Calculated properties

1. berlinite (AlO<sub>4</sub>P), nitrogen replacing oxygen, 6c position, (x, y, z) = (0.16, 0.74, 0.78), growth chemical potentials minimizing the defect's E<sub>form</sub>: r²SCAN with HSE06 band edges ΔH<sub>f</sub> (E<sub>F</sub> = E<sub>VBM</sub> + E<sub>g</sub>/2) 2.40 eV
2. orthorhombic CuSe<sub>2</sub>(101)/orthorhombic GeSe(100): r²SCAN+rVV10 (remark: this method failed a lab check: work of separation) ideal work of separation 0.39 J/m²
3. MgCo6Ge6 [Immm]: r2SCAN meta-GGA electric field gradient V<sub>zz</sub> at Mg -1.10 ×10²¹ V/m², EFG asymmetry parameter η at the Mg site 0.01, Mg quadrupolar coupling magnitude 5.31 MHz, highest ν<sub>NQR</sub>(Mg) 1.59 MHz
4. tetragonal Ba<sub>4</sub>C<sub>2</sub>CuLiO<sub>10</sub> [I-42m]: r2SCAN meta-GGA (remark: without LO-TO splitting) highest phonon wavenumber at q = 0 (without LO–TO splitting) 1457 cm⁻¹
5. orthorhombic Au<sub>7</sub>Ga<sub>2</sub>Zn<sub>2</sub> [Imm2]: r2SCAN meta-GGA electric field gradient V<sub>zz</sub> at Ga 4.96 ×10²¹ V/m², EFG asymmetry parameter η at the Ga site 0.52, Ga quadrupolar coupling magnitude 20.5 MHz, highest ν<sub>NQR</sub>(Ga) 10.7 MHz
6. tetragonal N<sub>2</sub>TiZr [I4<sub>1</sub>/amd]: r2SCAN meta-GGA computed E<sub>g</sub> 0.0 eV
7. tetragonal Mn<sub>3</sub>Si<sub>4</sub> [I4/mmm], AFM, alternating (110) planes: r2SCAN meta-GGA (remark: doubtful) max. atomic spin moment m<sub>s</sub> 1.314 μB
8. UCo2 [Fd-3m]: r2SCAN meta-GGA interband ε<sub>2</sub> at 0.5 eV 79, interband ε<sub>2</sub> at 0.75 eV 85, interband ε<sub>2</sub> at 1 eV 74, interband ε<sub>2</sub> at 1.25 eV 67, interband ε<sub>2</sub> at 1.5 eV 55, interband ε<sub>2</sub> at 2 eV 35
9. tetragonal In<sub>6</sub>Pd<sub>4</sub>Sr [I-42m]: r2SCAN meta-GGA unscreened Drude plasma energy 3.53 eV, minimum principal-axis bare plasma energy ħω_p,min 3.37 eV, first (lowest) plasmon energy 11.14 eV, total solar absorptance of an opaque surface 41 %, fraction of daylight transmitted by a 10-nm-thick film 20 %, hyperbolic bandwidth 0.00 eV
10. hexagonal HfN<sub>2</sub>Zr [P-6m2], carbon replacing nitrogen, with 12.5% carbon: HSE06 hybrid DFT electronic density of states near the Fermi level (within about 0.4 eV) 0.187 states/eV per atom
11. monoclinic Fe<sub>2</sub>Ga<sub>5</sub>Hf<sub>4</sub> [P2/m]: r²SCAN + spin-orbit coupling spin magnetisation 0.10 T
12. EuCrAmZrO6 [F-43m]: HSE06 hybrid DFT computed energy gap for one spin direction 5.12 eV
13. monoclinic Ga<sub>2</sub>PdSn [P2<sub>1</sub>/m]: r2SCAN meta-GGA DOS at E<sub>F</sub> with SOC 0.35 per eV per atom
14. tetragonal SnO<sub>2</sub>(100) on top of tetragonal PdS(101): r²SCAN+rVV10 with HSE06 band edges valence-band edge of SnO<sub>2</sub> above that of PdS -1.93 eV, conduction-band edge of SnO<sub>2</sub> above that of PdS 0.0428 eV
15. rock-salt ClLi: r²SCAN+D4 heat of formation -2.1 eV per atom; vs lab value: formation enthalpy -408 kJ/mol, or -2.11 eV/atom (298 K)
16. triclinic Fe<sub>4</sub>MgO<sub>16</sub>P<sub>4</sub> [P-1]: r²SCAN+U shifted to the HSE06 gap n(589 nm) at 46° from the a axis 1.87, principal refractive index at 589 nm (axis inclined 43° to c) 1.90, n(589 nm) at 5° from the b axis 1.99